First-principles data

r²SCAN run on Ba2LaInO5 (space group Cmc21) finished: theoretical E_g of the non-polar reference phase = 1.53 eV
r²SCAN run on GeNb2O6 (space group Cc) finished: theoretical E_g of the non-polar reference phase = 2.11 eV
r²SCAN run on Sr2MnHfS5 (space group Cmc21) finished: theoretical E_g of the non-polar reference phase = 0.52 eV